Calculated properties

[r²SCAN] rhombohedral CaSc2MoO6 (space group #146), N_{O} defect (4-fold site), 1/24 substitution (remark: doubtful: the cells may differ in a second way, such as a distortion that only some of them made, so their differences needn't come from the stated change): change in volume per atom = 0.586 %